| Formula | Space group | Case | expt. | Functional | Result |
|---|---|---|---|---|---|
| Al$_{2}$PdZr | Cmcm, #63 | - | - | r2SCAN meta-GGA | formation energy relative to the convex hull 35 meV atom⁻¹; cohesive energy E$_{c}$ 5.01 eV per atom; D(E$_{F}$) 0.36 per eV per atom; band-structure Sommerfeld coefficient γ$_{band}$ 3.36 mJ/(mol K²); theoretical density 6.13 g cm⁻³ |
| Ti$_{6}$GeBi$_{2}$ | P-62m, #189 | - | - | r2SCAN meta-GGA | formation energy relative to the convex hull 12 meV atom⁻¹; cohesive energy E$_{c}$ 4.44 eV per atom; D(E$_{F}$) 0.58 per eV per atom; band-structure Sommerfeld coefficient γ$_{band}$ 12.33 mJ/(mol K²); theoretical density 7.63 g cm⁻³; formation energy with SOC -0.356 eV per atom |
| Fe$_{2}$Se$_{3}$ | C2/m, #12 | - | - | r2SCAN meta-GGA | S$_{vib}$ at 50 K 24.0 J/(mol K); S$_{vib}$ at 100 K 72.5 J/(mol K); S$_{vib}$ at 200 K 144.5 J/(mol K); S$_{vib}$ at 298 K 191.5 J/(mol K); S$_{vib}$ at 600 K 277.0 J/(mol K); S$_{vib}$ at 1000 K 340.5 J/(mol K) |
| Sn$_{3}$AlSr$_{4}$ | Pmm2, #25 | - | - | r2SCAN meta-GGA | formation energy relative to the convex hull 28 meV atom⁻¹; cohesive energy E$_{c}$ 3.25 eV per atom; D(E$_{F}$) 0.27 per eV per atom; band-structure Sommerfeld coefficient γ$_{band}$ 5.20 mJ/(mol K²); theoretical density 4.41 g cm⁻³; formation energy with SOC -0.683 eV per atom |
| Cu$_{3}$Co$_{2}$Y | Pmma, #51 | double counting: fixed, bands: r2scan, kelvin: 600 | - | r²SCAN+DMFT at 600 K with a fixed double counting | magnetic-ion contribution to the states at the poorer edge of the DMFT gap (0 if there is no gap or a wide band sets it) 0.00 %; electronic heat capacity coefficient by DMFT 37.2 mJ/(mol K²) |
| Al$_{3}$ZrSc$_{2}$ | Imma, #74 | - | - | r2SCAN meta-GGA | formation energy relative to the convex hull 32 meV atom⁻¹; cohesive energy E$_{c}$ 4.55 eV per atom; D(E$_{F}$) 0.63 per eV per atom; band-structure Sommerfeld coefficient γ$_{band}$ 8.88 mJ/(mol K²); theoretical density 3.76 g cm⁻³ |
| Hf6NiTe2 | P-62m | - | - | r2SCAN meta-GGA | formation energy relative to the convex hull 0.0 meV atom⁻¹; cohesive energy E$_{c}$ 5.77 eV per atom; D(E$_{F}$) 0.44 per eV per atom; band-structure Sommerfeld coefficient γ$_{band}$ 9.36 mJ/(mol K²); theoretical density 12.52 g cm⁻³; formation energy with SOC -0.501 eV per atom |
| doubly substituted AgZn (Ag → Cu at 2 of 10 Ag sites, Zn → Ga at 3 of 10 Zn sites) | - | - | - | r2SCAN meta-GGA | ΔV/V on formation from the elements -4.88 %; heat of formation (ΔH$_{form}$) -0.00511 eV/atom; energy relative to competing phases 0.042 eV/atom |
| Ti$_{2}$Br$_{5}$Cl | Amm2, #38 | - | - | PBEsol+DMFT | linear specific heat coefficient γ 34.176 mJ/(mol K²) |
| CoSrN$_{3}$ | C2/m, #12 | - | - | r2SCAN meta-GGA | S$_{vib}$ at 50 K 13.5 J/(mol K); S$_{vib}$ at 100 K 39.5 J/(mol K); S$_{vib}$ at 200 K 84.0 J/(mol K); S$_{vib}$ at 298 K 118.5 J/(mol K); S$_{vib}$ at 600 K 191.0 J/(mol K); S$_{vib}$ at 1000 K 249.5 J/(mol K) |
| CrAlO$_{3}$ | R-3, #148 | - | - | r²SCAN+U | S$_{vib}$ at 50 K 0.5 J/(mol K); S$_{vib}$ at 100 K 6.5 J/(mol K); S$_{vib}$ at 200 K 30.5 J/(mol K); S$_{vib}$ at 298 K 59.0 J/(mol K); S$_{vib}$ at 600 K 128.5 J/(mol K); S$_{vib}$ at 1000 K 187.5 J/(mol K) |
| Al$_{4}$Pt$_{2}$W$_{2}$Nb | C222, #21 | - | - | PBEsol+DMFT | linear specific heat coefficient γ 13.851 mJ/(mol K²) |
| Zr6BP2 | P-62m | - | - | r2SCAN meta-GGA | formation energy relative to the convex hull 41 meV atom⁻¹; cohesive energy E$_{c}$ 6.20 eV per atom; D(E$_{F}$) 0.22 per eV per atom; band-structure Sommerfeld coefficient γ$_{band}$ 4.59 mJ/(mol K²); theoretical density 6.36 g cm⁻³ |
| zavaritskite (BiOF) | P4/nmm | - | - | r2SCAN meta-GGA | heat capacity at 50 K and constant volume 20.7 J/(mol K); heat capacity at 100 K and constant volume 41.4 J/(mol K); heat capacity at 200 K and constant volume 60.3 J/(mol K); heat capacity at 298 K and constant volume 67.2 J/(mol K); heat capacity at 600 K and constant volume 72.6 J/(mol K); heat capacity at 1000 K and constant volume 74.1 J/(mol K) |
| ScIr3Al2 | P4/mmm | - | - | r2SCAN meta-GGA | formation energy relative to the convex hull 33 meV atom⁻¹; cohesive energy E$_{c}$ 6.47 eV per atom; D(E$_{F}$) 0.30 per eV per atom; band-structure Sommerfeld coefficient γ$_{band}$ 4.20 mJ/(mol K²); theoretical density 12.95 g cm⁻³; formation energy with SOC -1.020 eV per atom |
| Al$_{15}$Co$_{16}$B | Fm-3m, #225 | element: B | - | r²SCAN, harmonic | ratio of upper to lower edge energy of the lowest-energy phonon gap with the r2SCAN meta-GGA (taken as 1 if gapless) 1.06; phonon zero-point energy computed with the r2SCAN functional 52.2 meV atom⁻¹; vib. entropy (298 K, r2SCAN) 666 J/(mol K); boron phonon band centre ω$_{av}$ (r2SCAN) 210 cm^-1; mean force constant of B (r2SCAN) 29 N/m; 1D u$_{rms}$(B) at 0 K (r2SCAN) 0.0871 Å |
| Mg8Ir | I4/mmm | - | - | r2SCAN meta-GGA | formation energy relative to the convex hull 91 meV atom⁻¹; cohesive energy E$_{c}$ 2.41 eV per atom; D(E$_{F}$) 0.33 per eV per atom; band-structure Sommerfeld coefficient γ$_{band}$ 6.93 mJ/(mol K²); theoretical density 3.58 g cm⁻³; formation energy with SOC -0.088 eV per atom |
| AuPtNb$_{2}$ | Cmmm, #65 | - | - | PBEsol+DMFT | linear specific heat coefficient γ 7.280 mJ/(mol K²) |
| GaAsO$_{4}$ | P2$_{1}$/c, #14 | - | GaAsO4 (P3121): heat capacity = 118.26 J/(mol K) (298 K) | r²SCAN, quasi-harmonic to first order, at constant pressure, with the electrons' part, if any | r2SCAN-calculated heat capacity Cp at 300 K 105.0 J/(mol K) |
| TaCuSr$_{2}$S$_{5}$ | Cmc2$_{1}$, #36 | - | - | r2SCAN meta-GGA | formation energy relative to the convex hull 69 meV atom⁻¹; cohesive energy E$_{c}$ 4.90 eV per atom; D(E$_{F}$) 0.09 per eV per atom; band-structure Sommerfeld coefficient γ$_{band}$ 1.89 mJ/(mol K²); theoretical density 4.92 g cm⁻³; formation energy with SOC -1.543 eV per atom |
| Sn$_{4}$Ag$_{2}$Sc$_{3}$ | C2/m, #12 | - | - | r2SCAN meta-GGA | formation energy relative to the convex hull 83 meV atom⁻¹; cohesive energy E$_{c}$ 3.84 eV per atom; D(E$_{F}$) 0.43 per eV per atom; band-structure Sommerfeld coefficient γ$_{band}$ 9.09 mJ/(mol K²); theoretical density 6.68 g cm⁻³; formation energy with SOC -0.408 eV per atom |
| ZnFe$_{4}$Ta | F-43m, #216 | - | - | PBEsol+DMFT | linear specific heat coefficient γ 58.278 mJ/(mol K²) |
| CoMn$_{3}$P$_{4}$ | Pm, #6 | - | - | r2SCAN meta-GGA | formation energy relative to the convex hull 25 meV atom⁻¹; cohesive energy E$_{c}$ 4.04 eV per atom; D(E$_{F}$) 0.23 per eV per atom; band-structure Sommerfeld coefficient γ$_{band}$ 4.40 mJ/(mol K²); theoretical density 5.97 g cm⁻³ |
| CdAuNi$_{2}$ | P4/mmm, #123 | - | - | PBEsol+DMFT | linear specific heat coefficient γ 14.568 mJ/(mol K²) |